When InBr2I (P6_3/mmc) is calculated with MACE-MPA-0 (machine-learned potential) (remark: doubtful: it relaxed to a cell whose proportions differ from the given one's by over 8%), the unit-cell volume is 421.6 Å³ and the number of atoms in the cell is 8.
We ran hybrid DFT (HSE06) on CdBeGeO4 (I-4) and found that its unit-cell volume (14 atoms) is 169.7 Å³.
We ran DFT (PBE) on AlSc4N5 (C2/m) and found that its unit-cell volume is 219.4 Å³, its number of formula units Z is 2 and its volume per atom is 10.97 Å³.
We ran DFT (r2SCAN) on Sn5GeN8 (Pm) and found that its unit-cell volume is 221.3 Å³, its number of formula units Z is 1 and its volume per atom is 15.81 Å³.